r2SCAN+U run on RaSm2Mn2O7 (No. 139) finished: size of the spin moment μ_S per manganese atom with spin-orbit interaction, neglecting 4f moments = 3.49 μB, total spin magnetization (SOC included, 4f moments excluded) = 8.00 μB per formula unit
r2SCAN+rVV10 run on Ba2SmUS6 (P21/c) finished: size of the spin moment μ_S per uranium atom with spin-orbit interaction, neglecting 4f moments = 1.12 μB